First-principles data

Calculations on trigonal K₃N₂NaO₆ [P3̄m1, No. 164] with r²SCAN shifted to the HSE06 gap yield a refractive index for 589 nm light polarised normal to the c axis of 1.65 and an index of refraction for c-polarized light (589 nm) of 1.55.

With r²SCAN+rVV10, we obtain for rhombohedral AmFrPo₂ [R3̄m, No. 166] a heat of formation of -1.2 eV atom⁻¹.

Calculations on monoclinic Ag₂CaF₈Sn [P2/m, No. 10] with r2SCAN meta-GGA yield an electron band mass of 0.58 mₑ.

With r2SCAN meta-GGA, we obtain for hexagonal AlC₂Nb₄Sn [P6̄m2, No. 187] a 4d-projected local density of states at the Fermi level per eV per niobium atom of 0.70, a 3p-projected local density of states at the Fermi level per eV per aluminum atom of 0.13, a 5s-projected local density of states at the Fermi level per eV per tin atom of 0.13, a 5p-projected local density of states at the Fermi level per eV per tin atom of 0.20 and a 2p-projected local density of states at the Fermi level per eV per carbon atom of 0.097.

With B3LYP, we obtain for rhombohedral As₂CsCu₃K₂ [R3̄m, No. 166] (at a pressure of 4 GPa) an average volume per atom of 25 Å^3/atom.

Calculations on hexagonal AlCa₂Ir₃ [P6₃/mmc, No. 194] with r2SCAN meta-GGA yield a calculated bandgap of 0.0 eV.

With r2SCAN meta-GGA, we obtain for 6H-SiC [P63mc] (at 300 K) a phonon thermal conductivity along the a axis of 420 W/m·K, a κ_L along b of 420 W/m·K and a lattice thermal conductivity κ_l in the c direction of 270 W/m·K. In the lab, it shows a thermal conductivity of 4.9 W/(cm K) (6H, single crystal, in the basal plane, 300 K, n-type, N impurity 1e17 per cm3, longitudinal heat flow) and a thermal conductivity of 273 W/(m K) (6H, single crystal, along c, 300 K, semi-insulating).

Calculations on hole transport in orthorhombic AgAsS [Pnma, No. 62] with HSE06 + SOC yield a (S²σ/τ)_max at T = 300 K subject to abs(S) ≥ 100 μV/K of 3.5 ×10¹⁰ W/(m K² s).

Calculations on the ScAl₃N₄ (010) (Cm) [wurtzite (11-20)]/Ta₃N₅ (110) (Cmcm) interface with r²SCAN+rVV10 yield an interface separation energy of 2.01 J/m2, a shortest interatomic distance across the interface of 1.98 Å and an interface dipole of -0.61 eV.

With r²SCAN+rVV10 and r²SCAN, we obtain for rhombohedral CaMgP₂Se₆ [R3, No. 146] an effective e_33 along the optimum direction of 0.08 C/m², a longitudinal d_max of 1.6 pC/N, a maximum shear piezoelectric charge constant of 3.3 pC/N, a hydrostatic piezoelectric strain coefficient (magnitude) of 0.6 pC/N, an effective g_33 along the optimum direction of 19.8 mV m/N and a maximum thickness-mode electromechanical coupling coefficient k_t² of 0.1 %.

Calculations on tetragonal Cu₂MnS₄Ti [I4̄2m, No. 121] with r2SCAN meta-GGA yield a Néel temperature of 4.2 K, a molecular-field ordering temperature of 19 K, a Weiss temperature of -46 K and an energy span of the magnon dispersion of 2.2 meV.

With LC-ωPBE, we obtain for tetragonal Al₂CuNaSe₄ [I4̄, No. 82] a calculated E_g^dir of 7.616 eV, a modulus of rigidity (Hill average) of 18.58 GPa, an aggregate Young's modulus Y (VRH) of 50.32 GPa, an elastic tensor component C11 of 78.97 GPa, an elastic tensor component C12 of 45.20 GPa and an elastic tensor component C13 of 50.27 GPa.

Calculations on monoclinic Au₈InSi₂ [C2/m, No. 12] with r2SCAN meta-GGA yield a shortest Au–Si bond length of 2.50 Å and a shortest Au–In bond length of 2.83 Å.

Calculations on C on S's site next to Ta on W's site in 2H-WS2 [P63/mmc] with HSE06 hybrid DFT yield a total magnetization for charge state q = -1 of 0 Bohr magnetons and a total magnetization for charge state q = -2 of 1 Bohr magnetons.

With r2SCAN meta-GGA, we obtain for monoclinic N₃PSi [P2₁, No. 4] (remark: without LO-TO splitting) a top zone-centre optical mode of 1333 1/cm.

With r2SCAN meta-GGA, we obtain for Ag3BO3 [R-3c] a centre of the most intense infrared absorption band of 1220 1/cm, an integrated molar absorption coefficient of the strongest IR band of 2315 km/mol, a total IR intensity of 4023 km/mol and a maximum polar-mode LO frequency ω_LO of 1289 1/cm.

With r²SCAN+SOC, we obtain for Au2ZnSiS2Se2 [C2] an average volume per atom of 22 Å^3/atom.

With r2SCAN meta-GGA, we obtain for hexagonal Co₃Ta₄ [P6/mmm, No. 191] a real part of the dielectric constant at a wavelength of 633 nm of -0.68 and an ε″(633 nm) of 29.

With r2SCAN meta-GGA, we obtain for Zr6FeAl2 [P-62m] an elongation of the Wulff polyhedron of 1.05, a Wulff shape flatness of 1, a percentage of total facet area from the dominant form in the equilibrium morphology of 43 %, an area-averaged γ of the equilibrium crystal shape (ECS) of 1.75 J/m2, a ΔE_f (5 nm particle) of 0.010 eV atom⁻¹ and an ECS sphericity of 0.96.

With r2SCAN meta-GGA, we obtain for hexagonal Al₂Cu₃Sc [P6₃/mmc, No. 194] an incompressibility of 118 GPa.

Calculations on Fe on Sc's site in CaSc2O4 [Cmcm] with r²SCAN with HSE06 band edges yield a PL FWHM (300 K, hole capture, initial charge -1) of 0.64 eV.

Calculations on a-Zn₂₉.₉In₁₆.₁O₅₄ with r²SCAN+rVV10 (remark: a learned potential made the glass) yield an average Z*(In) of 3.19 e, an average Z*(O) of -2.12 e and an average Z*(Zn) of 2.11 e.

With r2SCAN meta-GGA, we obtain for tetragonal BeTe₂Zn [I4̄2d, No. 122] an electronic band gap at the r2SCAN level without SOC of 2.36 eV.

With HSE06 hybrid DFT, we obtain for BaZrWO6 [P-31c] a calculated direct gap E_g^dir of 4.91 eV, a calculated band gap including spin-orbit coupling of 4.83 eV and a calculated min. direct gap (incl. SOC) of 4.83 eV.